monoclinic AlGaS$_2$Se (Cm)
functional: DFT-r2SCAN
lowest optical phonon frequency at Γ (imaginary shown as negative): 91.95 1/cm
direction-averaged optical dielectric constant: 5.281
mean long-wavelength refractive index: 2.298

rhombohedral Cd$_2$Pb$_2$S$_3$Se (R-3m)
functional: DFT-HSE06
lowest optical phonon frequency at Γ (imaginary shown as negative): 44.57 1/cm

CaBF5 (Pmn21)
functional: SevenNet-0 (machine-learned potential)
lowest optical phonon frequency at Γ (imaginary shown as negative): -97.61 1/cm

monoclinic NiNb intermetallic (P2$_1$/m), constrained to the NiHf lattice
functional: DFT-PBEsol
lowest optical phonon frequency at Γ (imaginary shown as negative): 109.7 1/cm

CuAl3P2Se2 (P-4m2), +2% biaxial strain in the (001) plane
functional: r2SCAN+D3(BJ)-ATM
lowest optical phonon frequency at Γ (imaginary shown as negative): 64.95 1/cm

rhombohedral sodium yttrium indium bromide NaYIn$_2$Br$_6$ (R3)
functional: DFT-PBEsol
lowest optical phonon frequency at Γ (imaginary shown as negative): 38.79 1/cm
direction-averaged optical dielectric constant: 4.108
mean long-wavelength refractive index: 2.027
birefringence Δn (n$_e$ − n$_o$): -0.051

TiMo2 (Fd-3m)
functional: BLYP
lowest optical phonon frequency at Γ (imaginary shown as negative): 144.7 1/cm

orthorhombic TiRu$_2$PtAl$_2$ intermetallic (Cmmm)
functional: DFT-r2SCAN
lowest optical phonon frequency at Γ (imaginary shown as negative): 115.8 1/cm

rhombohedral GaIn$_4$P$_3$As$_2$ (R3m), uniaxially strained by +3% along [11-20], zero transverse strain
functional: DFT-PBEsol
lowest optical phonon frequency at Γ (imaginary shown as negative): 33.74 1/cm

tetragonal RbCsGeCl$_4$ (I4mm), +1% strain applied along the [110] axis
functional: PET-MAD-S 1.6 (machine-learned potential)
lowest optical phonon frequency at Γ (imaginary shown as negative): -112.5 1/cm

GaAl3P3Sb (Cm), -3% uniaxial strain along [010], other dimensions held
functional: DFT-r2SCAN
lowest optical phonon frequency at Γ (imaginary shown as negative): 61.99 1/cm

1T-niobium(IV) selenide, at a pressure of 8 GPa
functional: r2SCAN+D3(BJ)
lowest optical phonon frequency at Γ (imaginary shown as negative): 166.1 1/cm